Computed values

| Crystal | Symmetry | Theory | Remark | Result |
|---|---|---|---|---|
| Ti₅MnSb₂ | I4/mcm | DFT (r2SCAN) | - | calculated density 6.31 g cm⁻³; ΔE vs. competing phases 4 meV per atom; E_coh per atom 4.41 eV/atom; DOS at the Fermi level 0.93 per eV per atom |
| amorphous Hf51Ti25Al24 oxide | - | r²SCAN+rVV10 | a learned potential made the glass | mass density (ρ) 6.817 g cm⁻³; Young's modulus 140.148 GPa; average cation CN 5.815; mean bond length ⟨d⟩ 2.013 Å; ΔE_f -3.507 eV/atom |
| B2 CaCd | - | DFT (r2SCAN) | - | calculated density 4.55 g cm⁻³; ΔE vs. competing phases -41 meV per atom; E_coh per atom 1.95 eV/atom; DOS at the Fermi level 0.59 per eV per atom |
| Cu₁₂Al₃Sn | P-6m2 | DFT (r2SCAN) | - | calculated density 7.934 g cm⁻³; average nearest-neighbor distance 2.560 Å; a-axis lattice constant 5.244 Å; cell length c 8.457 Å; mean interatomic distance between tin and its 12 nearest neighbouring atoms 2.650 Å; mean interatomic distance between aluminum and its 12 nearest neighbouring atoms 2.607 Å |